First-principles data

1. AcBi3S6 (space group P21/m), Mg on Ac's site: DD-RSH-CAM transition level above valence band (+1/-1) 0.91 eV, transition level below conduction band (+1/-1) 1.19 eV
2. Ca3AlP3 (space group Pnma), Si on Al's site: hybrid DFT (HSE06) (remark: further charges may be stable) transition level above valence band (+1/0) 1.53 eV, transition level below conduction band (+1/0) 0.03 eV
3. strontium molybdenum nitride Sr5Mo2N7 (space group P-1), hydrogen interstitial: r²SCAN with HSE06 band edges transition level above valence band (+1/-1) 0.94 eV, transition level below conduction band (+1/-1) 1.15 eV
4. chalcopyrite silver aluminum sulfide, substitutional chlorine impurity at the sulfur site: hybrid DFT (HSE06) (remark: further charges may be stable) transition level above valence band (+1/-1) 3.04 eV, transition level below conduction band (+1/-1) 0.11 eV
5. CaP4O11 (space group Cmce), hydrogen interstitial: hybrid DFT (HSE06) transition level above valence band (+1/-1) 4.06 eV, transition level below conduction band (+1/-1) 3.35 eV
6. cadmium zinc sulfide Cd2ZnS3 (space group Imm2), substitutional fluorine impurity at the sulfur site, 2b site (0, 0.5, 0.72): r²SCAN with HSE06 band edges (remark: further charges may be stable) transition level above valence band (+1/-1) 2.24 eV, transition level below conduction band (+1/-1) 0.13 eV
7. lanthanum vanadium oxide LaV3O9 (space group P21/m), vanadium monovacancy, crystallographic site 2e, x/a = 0.74, y/b = 0.25, z/c = 0.35: r²SCAN with HSE06 band edges transition level above valence band (+1/0) 1.24 eV, transition level below conduction band (+1/0) 2.96 eV, transition level above valence band (0/-1) 1.82 eV, transition level below conduction band (0/-1) 2.38 eV, transition level above valence band (-1/-2) 2.60 eV, transition level below conduction band (-1/-2) 1.60 eV
8. SrHfSi3O9 (space group P-6c2), Nb on Hf's site: hybrid DFT (HSE06) transition level above valence band (+1/0) 3.84 eV, transition level below conduction band (+1/0) 2.71 eV, transition level above valence band (0/-1) 5.21 eV, transition level below conduction band (0/-1) 1.34 eV
9. rutile MgF2 (space group P42/mnm), interstitial H: r²SCAN with HSE06 band edges (remark: further charges may be stable) transition level above valence band (+1/-1) 6.66 eV, transition level below conduction band (+1/-1) 2.81 eV
10. InGaZnO glass (atomic ratio In:Ga:Zn:O = 14.3:14.3:14.3:57.1), Ge-for-Ga substitution, mean of the individual site values: hybrid DFT (HSE06) (remark: this method failed its lab check; a learned potential made the glass; only 2 of 6 sites gave a value) transition level above valence band (+1/-1) 3.35 eV, transition level below conduction band (+1/-1) -0.58 eV
11. Cd2SiAs4 (space group Pnma), substitutional oxygen impurity at the arsenic site, multiplicity 4, Wyckoff letter c, fractional position 0.1, 0.25, 0.96: r²SCAN with HSE06 band edges transition level above valence band (+1/-1) 0.20 eV, transition level below conduction band (+1/-1) 0.57 eV
12. zircon-type ZrSiO4, defect pair of a substitutional fluorine impurity at the oxygen site and an oxygen monovacancy: DFT (r2SCAN) transition level above valence band (+3/+1) 2.39 eV, transition level above valence band (+1/-1) 4.59 eV, transition level above valence band (-1/-2) 4.90 eV
13. 2H-copper aluminum oxide, aluminum interstitial: r²SCAN with HSE06 band edges transition level above valence band (0/-1) 3.09 eV, transition level below conduction band (0/-1) 0.41 eV
14. BaTi5O11 (barium pentatitanate) (space group P21/c), substitutional fluorine impurity at the oxygen site, crystallographic site 4e, x/a = 0.21, y/b = 0.57, z/c = 0.67: r²SCAN with HSE06 band edges (remark: further charges may be stable) transition level above valence band (+1/0) 3.67 eV, transition level below conduction band (+1/0) 0.61 eV
15. Pr2(HPO3)3·H2O (space group P21/c), oxygen monovacancy, crystallographic site 4e, x/a = 0.34, y/b = 0.12, z/c = 0.8: hybrid DFT (HSE06) (remark: 4f levels left out) transition level above valence band (+2/0) 2.94 eV, transition level below conduction band (+2/0) 4.48 eV
16. yttrium magnesium selenide Y2MgSe4 (space group Fd-3m), hydrogen interstitial: DD-RSH-CAM transition level above valence band (+1/-1) 1.86 eV, transition level below conduction band (+1/-1) 0.80 eV
17. zinc-blende gallium arsenide (space group F-43m), substitutional iodine impurity at the arsenic site: DD-RSH-CAM transition level above valence band (+2/+1) 1.51 eV, transition level below conduction band (+2/+1) 0.02 eV, transition level below conduction band (+1/0) 0.00 eV
18. monoclinic HfO2 (space group P21/c), Ca on Hf's site next to Nb on Hf's site: DFT (r2SCAN) transition level above valence band (-1/-2) 3.64 eV, transition level above valence band (-2/-3) 4.27 eV
19. AgMgAsO4 (space group I-4), substitutional lithium impurity at the magnesium site: hybrid DFT (HSE06) (remark: further charges may be stable) transition level above valence band (0/-1) 0.66 eV, transition level below conduction band (0/-1) 2.86 eV
20. Ca3(PO4)2 (tricalcium phosphate) (space group R-3m), substitutional fluorine impurity at the oxygen site, multiplicity 6, Wyckoff letter c, fractional position 0, 0, 0.32: hybrid DFT (HSE06) transition level above valence band (+1/-1) 5.05 eV, transition level below conduction band (+1/-1) 2.43 eV
21. Sr3Ga3SbSi2O14 (space group P321), substitutional magnesium impurity at the gallium site: r²SCAN with HSE06 band edges (remark: further charges may be stable) transition level above valence band (0/-1) 1.73 eV, transition level below conduction band (0/-1) 3.78 eV
22. Ba2P2TeO9 (space group P-1), barium monovacancy, 2i site at (0.37, 0.81, 0.42): hybrid DFT (HSE06) (remark: further charges may be stable) transition level above valence band (-1/-2) 1.09 eV, transition level below conduction band (-1/-2) 4.07 eV
23. IrSbAs (space group P21/c), substitutional tin impurity at the arsenic site: hybrid DFT (HSE06) transition level above valence band (0/-1) 0.00 eV, transition level below conduction band (0/-1) 1.27 eV
24. C-type scandium oxide, defect pair of a substitutional silicon impurity at the scandium site and a scandium monovacancy: hybrid DFT (HSE06) (remark: the host may rearrange around Si_Sc–v_Sc(+2); the host may rearrange around Si_Sc–v_Sc(+1)) transition level above valence band (+2/+1) 0.78 eV, transition level below conduction band (+2/+1) 4.91 eV
25. quartz (silica) (space group P3221), defect pair of a substitutional carbon impurity at the silicon site and a fluorine interstitial: hybrid DFT (HSE06) (remark: C_Si–F_i(+1) can rearrange into a lower defect; C_Si–F_i(0) can rearrange into a lower defect; C_Si–F_i can rearrange into a lower defect) transition level above valence band (+1/0) 1.70 eV, transition level below conduction band (+1/0) 6.08 eV
26. Y2(CN2)3 (yttrium carbodiimide) (space group C2/m), substitutional magnesium impurity at the yttrium site: hybrid DFT (HSE06) (remark: further charges may be stable) transition level above valence band (0/-1) 0.61 eV, transition level below conduction band (0/-1) 2.96 eV
27. Ta2RuPtSn2 (space group I-42d), Ta vacancy: r²SCAN with HSE06 band edges transition level above valence band (-2/-3) 0.85 eV, transition level below conduction band (-2/-3) 0.59 eV
28. gold scandium oxide Au3ScO6 (space group P-1), substitutional nitrogen impurity at the oxygen site, 2i site at (0.32, 0.65, 0.67): hybrid DFT (HSE06) transition level above valence band (0/-1) 2.17 eV, transition level below conduction band (0/-1) 0.37 eV
29. GaTeCl (space group Pnnm), chlorine interstitial: DD-RSH-CAM transition level above valence band (+1/-1) 1.61 eV, transition level below conduction band (+1/-1) 1.99 eV
30. β-silicon nitride, substitutional carbon impurity at the silicon site: DD-RSH-CAM transition level above valence band (-1/-2) 5.03 eV, transition level below conduction band (-1/-2) 1.89 eV
31. Cu2HgSiTe2Se2 (space group C2), copper monovacancy: hybrid DFT (HSE06) transition level above valence band (0/-1) 0.02 eV, transition level below conduction band (0/-1) 0.82 eV
32. ZnSnSb2 (zinc tin antimonide) (space group I-42d), zinc monovacancy: r²SCAN+rVV10 with HSE06 band edges (remark: further charges may be stable) transition level above valence band (0/-2) 0.09 eV, transition level below conduction band (0/-2) 0.48 eV